First-principles data

DFT (r2SCAN) predicts that cadmium indium telluride [I$\bar{4}$2m] has a unit cell volume of 506.2 Å³ and a number of atoms in the cell of 14.
hybrid DFT (HSE06) gives Ag$_{2}$Au$_{2}$Sn [Cm] a unit cell volume of 186.5 Å³, a number of atoms in the cell of 10 and a volume per atom of 18.65 Å³.
PET-OMat-S (machine-learned potential) predicts that FeSnPb [Ima2] has a unit cell volume (12 atoms) of 251.0 Å³ and a volume per atom of 20.92 Å³.
PET-OMAD-S (machine-learned potential) gives Bi<sub>3</sub>AlGa<sub>2</sub> [Pmm2] a unit cell volume of 381.8 Å³ and a number of atoms in the cell of 12.
DFT (r2SCAN) gives BaPtAl$_{4}$Ge$_{2}$ [R$\bar{3}$m] a unit cell volume (hexagonal axes, Z = 3) of 522.5 Å³.
DFT (PBE) predicts that YbMg$_{2}$Sb$_{2}$ [P$\bar{3}$m1] has a unit cell volume (5 atoms) of 141.5 Å³.
r2SCANh gives HgHf(BO$_{3}$)$_{2}$ [P1] a unit cell volume (Z = 1) of 110.6 Å³.
MS2 predicts that MgPt2Zn [P4/mmm] has a unit cell volume of 57.90 Å³, a number of formula units Z of 1 and a volume per atom of 14.47 Å³.